Simulation summary

Formula, Symmetry, System, Functional, Remark, Result, experiment
Cd3Se2Sn2Te3, "C2/m, #12", -, GGA-PBEsol, -, volume 26.7 Å³/atom, -
F6GaSb, "C2/m, #12", -, r²SCAN, -, electron mass (along b) 0.62 m_e; electron mass (at 14° from [10−1]) 0.72 m_e; electron mass (at 21° from [101]) 0.86 m_e, -
CsKYb2P2, P4mm, -, r2SCAN+rVV10, -, elastic constant (C11) 49.9 GPa; elastic constant (C12) 8.5 GPa; elastic constant (C13) 18.7 GPa; elastic constant (C33) 40.5 GPa; elastic constant (C44) 3.9 GPa; elastic constant (C66) 22.5 GPa, -
YInTe3, Ama2, -, r2SCAN+rVV10, -, "electrons per atom (filled shells, Te 5p) 4.5; band centre from the valence band top (filled shells, Te 5p) -1.91 eV", -
BaO6Pb2Sr(210) surface, "Fm-3m, #225", -, r²SCAN, perhaps lowered by a distortion, surface energy 0.90 J/m2, -
Au8Cu2Ni, "C2/m, #12", -, r²SCAN, -, states at Fermi level with spin-orbit coupling 0.37 per eV per atom, -
Ga2PtZr, "Cmcm, #63", -, SCAN, -, density of states within about 0.4 eV of the Fermi level 0.383 states/eV per atom, -
AcCrO6Pu, "P-31c, #163", -, r²SCAN, -, energy above hull 164 meV/atom; cohesive energy 5.98 eV/atom; density 7.72 g/cm³; formation energy with spin-orbit coupling -2.983 eV/atom, -
PtRh2Zn, "Cm, #8", -, r²SCAN, -, volume 14.0 Å³/atom, -
GaO2SeY, "P4mm, #99", -, GW (G₀W₀@r2SCAN), -, calculated band gap 2.91 eV, -
Ca2Ag3GaGe4, P-4m2, -, r²SCAN, -, mean Bader basin volume (Ca) 14.7 Å³; mean Bader basin volume (Ag) 22.1 Å³; mean Bader basin volume (Ga) 17.9 Å³; mean Bader basin volume (Ge) 22.6 Å³, -
Zr(HPO4)2·H2O, "P2_1/c, #14", -, r2SCAN+rVV10 shifted to the HSE06 gap, -, onset of direct absorption at 1 per μm 6.90 eV; calculated onset above band gap 0.06 eV; onset of direct absorption at 10 per μm 7.01 eV; direct absorption at 589 nm 0.00 per μm; efficiency of an ideal solar cell 0.5 μm thick by direct absorption 0.0 %, -
Ag3BaF6, "Cmmm, #65", -, r²SCAN, -, volume 18.1 Å³/atom, -
BiLaSn, "Cmcm, #63", -, r2SCAN+rVV10, -, density 8.31 g/cm³; energy above competing phases 5 meV/atom; cohesive energy 4.28 eV/atom; states at Fermi level 0.34 per eV per atom, -
lithium hexafluorotitanate, "P-31m, #162", -, HSE, -, calculated band gap 6.88 eV, -
Cs2TlMoCl6, Fm-3m, -, r2SCAN+U+rVV10, -, nearest neighbours (Mo–Cl) 2.46 Å; nearest neighbours (Tl–Cl) 2.97 Å; nearest neighbours (Cs–Cl) 3.85 Å, -
B0.37Si0.35Al0.28O1.67 glass, -, -, r2SCAN+rVV10, a learned potential made the glass, density 2.249 g/cm³; Young's modulus 59.467 GPa; mean coordination of the cations 3.716; mean bond length 1.590 Å; formation energy -2.849 eV/atom, -
As3Ga5Te3, "Pmm2, #25", -, HSE, -, volume 26.6 Å³/atom, -
lithium tantalate, "P2_13, #198", free holes, r2SCAN + spin-orbit coupling, -, highest power factor over relaxation time (300 K) 30 ×10¹⁰ W/(m K² s); highest power factor over relaxation time (600 K) 33 ×10¹⁰ W/(m K² s); highest power factor over relaxation time (900 K) 33 ×10¹⁰ W/(m K² s), -
BaGe2Li2Mg2, "R-3m, #166", free holes, r2SCAN + spin-orbit coupling, "The undoped crystal's own electrons and holes change the coefficient by 10 μV/K or more up to 10²⁰ per cm³ at 300 K, up to 10²⁰ at 600 K and up to 10²⁰ at 900 K, and the second set's often at heavier doping and lower temperature too. Those values, of which some even have their sign reversed, hang on the overlap, and on giving electrons and holes the same relaxation time. r2SCAN can close a real gap. HSE06 gives these bands no gap", Seebeck coefficient at 900 K (doping 1e+18 per cm³) -37 μV/K; Seebeck coefficient at 900 K (doping 1e+19 per cm³) -34 μV/K; Seebeck coefficient at 900 K (doping 1e+21 per cm³) 76 μV/K, -
Hf3Fe2In, P4/mmm, -, r²SCAN, -, interband ε2 (0.5 eV) 43; interband ε2 (0.75 eV) 30; interband ε2 (1 eV) 21; interband ε2 (1.25 eV) 20; interband ε2 (1.5 eV) 19; interband ε2 (2 eV) 22, -
Au2Mg2Pd, "C2/m, #12", -, r²SCAN, elastically unstable, elastic constant (C11) 176 GPa; elastic constant (C12) 88.9 GPa; elastic constant (C13) 68.5 GPa; elastic constant (C22) 174 GPa; elastic constant (C23) 67.3 GPa; elastic constant (C33) 178 GPa, -
O8PbZr3, "I-42m, #121", -, GW (G₀W₀@r2SCAN), -, calculated widest gap near the Fermi level 3.568 eV; calculated gap between filled and empty levels 3.568 eV, -
ErNaS2, "R-3m, #166", interstitial H, r2SCAN with HSE06 band edges, 4f levels left out, transition level above valence band (+1/-1) 2.08 eV; transition level below conduction band (+1/-1) 1.17 eV, -
TiN on top of β-Ga2O3(100), -, -, r²SCAN, -, interface energy 0.46 J/m², -
CN3Sn4Zr8, "P-3m1, #164", -, r²SCAN, -, unscreened plasma energy of free electrons 4.88 eV; least unscreened plasma energy over polarisations 2.28 eV; sunlight absorbed by an opaque piece 41 %; daylight through a 10 nm film 23 %; mean interband ε2 from 800 to 2500 nm 31, -
C5H13Cl3N2Mn, "P2_1, #4", -, HSE06+D3, -, calculated band gap 5.80 eV, -
scandium sesquisulfide, "R-3c, #167", -, HSE, -, calculated least direct gap 2.80 eV; calculated band gap with spin-orbit coupling 2.56 eV, "Sc2S3 (Fddd): band gap = 2.78 eV, band gap = 2.8 eV"
Bi4PtRh, "P2_1/c, #14", -, r2SCAN+rVV10, -, states at the Fermi level 0.65 per eV per atom, -
Al2As3In3N2, "R3m, #160", -, r²SCAN, -, volume 20.6 Å³/atom, -
copper indium sulfide(110) surface, "Pna2_1, #33", "top layer CuS, then S", r²SCAN, -, tensile surface stress averaged over directions -0.4 N/m, -
Br6CaKPu, "P-31c, #163", -, r2SCAN+U, -, "sizes of spin moments (with spin-orbit coupling, Pu) 4.65 μB; net spin moment (with spin-orbit coupling) 4.86 μB per formula unit", -